First-principles data

| crystal | method | remark | result |
|---|---|---|---|
| Si–Ta–Al–Y–O–N glass (13.4 at.% Si, 13 at.% Ta, 5.8 at.% Al, 2.1 at.% Y, 54.5 at.% O and 11.2 at.% N) | HSE | a learned potential made the glass | calculated bandgap with tail states 3.976 eV |
| amorphous HfAl2O5 | HSE | a learned potential made the glass | calculated band gap including tail states 5.73 eV |